At the r²SCAN+rVV10 level, ZnAl4S7 in Pmn21 shows a G-modulus of 19.1 GPa, a modulus of elasticity of 46.9 GPa, a ν of 0.23, a mass density of 2.29 g/cm3, a B of 28.9 GPa and a universal anisotropy index (5G_V/G_R + K_V/K_R − 6) of 0.84.